DFT results

monoclinic Al$_2$Au$_3$Ti$_4$ (C2/m, monoclinic) was studied in r²SCAN, where its bulk modulus B equals 128 GPa.

The (100) surface plane of tetragonal RuLaSi$_3$ (I4mm, tetragonal) was studied in r²SCAN, where its E$_{surf}$ equals 1.4 J/m2.

Within r2SCAN+rVV10, Mg6AlO8 (Fm-3m) (remark: the magnetic order is undecided) is found to have a magnetic moment of 0.1 Bohr magnetons per atom.

triclinic C$_{28}$H$_{32}$CdN$_2$O$_4$P$_2$S$_4$ (P-1, triclinic) was studied in HSE, where its calculated E$_g$^dir equals 2.87 eV and its calculated band gap with SOC equals 2.84 eV.

C5H7Cl2NO2 (P21/c) was studied in r2SCAN+rVV10 shifted to the HSE06 gap, where its n(0) equals 1.74, its electronic dielectric constant equals 3.04, its index of refraction n for 589 nm light equals 1.79, its optical anisotropy Δn in the long-wavelength limit equals 0.237, its Δn at 589 nm equals 0.275 and its Abbe number equals 22.

tetragonal Au$_3$FeTi$_4$ (P4/mmm, tetragonal) (-0.75% biaxial strain in the (110) plane) was studied in r²SCAN, where its calculated electronic band gap equals 0.0 eV.

Within r²SCAN, tetragonal SnRuSc (I4/mmm, tetragonal) is found to have a shortest Ru–Sn distance of 2.74 Å and a shortest Sc–Ru distance of 2.74 Å.

Within r²SCAN, AgP2 (P21/c) (at 300 K) is found to have a κ$_L$ ∥ a (within one 100 nm grain) of 0.84 W/mK, a lattice thermal conductivity along the b axis within a single 100 nm grain of 0.92 W/mK and a κ$_L$ along c in a single 100 nm grain of 1.3 W/mK.

monoclinic Zn$_3$Te$_2$Se (Cc, monoclinic) was studied in r2SCAN + spin-orbit coupling, where its σ/τ in the direction of maximum conductivity at zero doping and T = 900 K equals 0.00028 ×10¹⁸ per Ω m s, its undoped σ/τ along the second-best conducting axis at 900 K equals 0.00026 ×10¹⁸ per Ω m s and its smallest eigenvalue of the σ/τ tensor at zero doping and 900 K equals 0.00026 ×10¹⁸ per Ω m s.

trigonal GaInCu$_2$O$_4$ (P-3m1, trigonal) was studied in HSE, where its calculated E$_g$^dir equals 3.02 eV and its calculated band gap with SOC equals 1.87 eV.

C17H10BrNO4 (P21) was studied in r2SCAN+rVV10, where its electron m* (∥ b) equals 9.4 m₀ and its m$_e$* at 11° from the (100) plane normal equals 25 m₀.

Within r²SCAN, cubic Ag$_3$AsO$_4$ (P-43n, cubic) is found to have an enthalpy of formation of -0.7 eV/atom. As measured, Ag3AsO4 (P-43n) has a formation enthalpy of -634.3 kJ/mol (298 K).

A H interstitial defect in orthorhombic ZrO$_2$ (Pca2$_1$, orthorhombic) was studied in derived from the study of a defect (r2SCAN, against HSE06's band edges), and from the study of self-trapping (r2SCAN, with the carrier's self-interaction removed), where its energy change on substituting a proton for a hole equals -1.36 eV.

Within r2SCAN + spin-orbit coupling, hole carriers in rhombohedral Ag$_3$SF (R3, rhombohedral) (remark: The undoped crystal's own electrons and holes change the coefficient by 10 μV/K or more up to 10¹⁸ per cm³ at 600 K and up to 10¹⁹ at 900 K, and the second set's often at heavier doping and lower temperature too. Those values, of which some even have their sign reversed, hang on the gap, and on giving electrons and holes the same relaxation time. r2SCAN usually makes a gap too narrow. HSE06 gives these bands a gap of 1.43 eV) is found to have a Seebeck coefficient at 900 K and a carrier concentration of 1e+18 cm⁻³ of -146 uV/K, a Seebeck coefficient at 900 K and a carrier concentration of 1e+19 cm⁻³ of 414 uV/K, a Seebeck coefficient at 900 K and a carrier concentration of 1e+20 cm⁻³ of 381 uV/K and a Seebeck coefficient at 900 K and a carrier concentration of 1e+21 cm⁻³ of 192 uV/K.

Within r²SCAN, orthorhombic W$_2$ZrN$_4$ (Pbcn, orthorhombic) is found to have an enthalpy of formation of -1.1 eV/atom.

Within LDA, orthorhombic Ni$_2$Te (Cmcm, orthorhombic) (+1.5% biaxial strain in the (010) plane) is found to have a volume per atom of 16 A^3/atom.

half-Heusler BiRhHf was studied in r2SCAN + spin-orbit coupling (remark: The undoped crystal's own electrons and holes change the coefficient by 10 μV/K or more up to 10¹⁸ per cm³ at 600 K and up to 10¹⁹ at 900 K, and the second set's often at heavier doping and lower temperature too. Those values hang on the gap, and on giving electrons and holes the same relaxation time. HSE06 gives these bands a gap of 0.76 eV), where its electrical conductivity per relaxation time σ/τ of the undoped material at 300 K equals 3.6e-05 ×10¹⁸ per Ω m s, its electrical conductivity per relaxation time σ/τ of the undoped material at 600 K equals 0.019 ×10¹⁸ per Ω m s and its electrical conductivity per relaxation time σ/τ of the undoped material at 900 K equals 0.20 ×10¹⁸ per Ω m s.

orthorhombic Al$_6$Mn$_6$Y (Imm2, orthorhombic) was studied in r²SCAN (remark: metallic, and in good metals electrons carry most of the heat), where its B/G ratio equals 1.11, its v$_l$ equals 6.37 km s⁻¹, its shear wave velocity equals 4.07 km s⁻¹, its mean sound velocity v$_m$ equals 4.48 km s⁻¹, its characteristic Debye temperature Θ equals 533 K and its minimum lattice contribution to the thermal conductivity equals 1.3 W/mK.

Within HSE, the (0001) surface plane of hexagonal Al$_5$C$_3$N (P6$_3$/mmc, hexagonal) (AlN-terminated, with Al beneath, from the bulk band edges) is found to have a conduction band minimum below the vacuum level of 2.9 eV.

cubic GaPdRuMn (F-43m, cubic) was studied in r²SCAN, where its real part of the dielectric function at 633 nm equals 8.0 and its imaginary part of the dielectric constant at a wavelength of 633 nm equals 18.

Within GGA-PBEsol, trigonal Zn$_2$BeMgSe$_4$ (P3m1, trigonal) is found to have a lowest zone-center optical phonon frequency (negative if imaginary) of 40.85 1/cm, a mean high-frequency relative permittivity of 6.301, a direction-averaged n(0) of 2.510 and an optical birefringence (extraordinary minus ordinary) of 0.012.

Within r²SCAN, rhombohedral CoFe$_6$ (R-3, rhombohedral) is found to have a DOS at E$_F$ of 0.64 per eV per atom.

Within r²SCAN, orthorhombic CoMoB$_3$ (Cmcm, orthorhombic) is found to have a bare plasma frequency ω$_{pl}$ of 4.35 eV, an rms band velocity at the Fermi level of 4.30 ×10⁵ m/s, a bulk resistivity × electron mean free path of 11.8 ×10⁻¹⁶ Ω m², a minimum unscreened plasma frequency of 3.29 eV, a ħω_p (max) of 4.86 eV and a ρλ along the most favorable axis of 9.30 ×10⁻¹⁶ Ω m².

monoclinic SnTiKCl$_6$ (C2/c, monoclinic) was studied in r2SCAN+U+rVV10 shifted to the HSE06 gap, where its calculated onset energy in excess of the band gap E$_g$ equals 0.07 eV, its lowest photon energy with direct absorption coefficient α$_{dir}$ ≥ 10 μm⁻¹ equals 3.42 eV, its direct absorption coefficient at 589 nm equals 0.00 per μm and its ideal solar cell efficiency η (thickness L = 0.5 μm, direct absorption) equals 7.1 %.